{"compound": "Fr4KP4", "space_group": "Cm, No. 8", "method": "r²SCAN+rVV10 shifted to the HSE06 gap", "n(0)": 2.88, "electronic part of the relative permittivity (εel)": 8.28, "optical constant n at 589 nm": 2.59, "optical anisotropy Δn in the long-wavelength limit": 0.800, "birefringence value (Δn) at λ = 589 nm": 0.411, "direct absorption edge (α = 1 μm⁻¹) [eV]": 0.77}